Calculated properties

VO(AsO₄) (Pnma, #62) | r²SCAN | total magnetic moment 0.00 μB per formula unit